Computed values

We ran r2SCAN on In2S3 (R-3c) and found that its unit cell volume (hexagonal axes, 30 atoms) is 669.0 Å³ and its volume per atom is 22.30 Å³.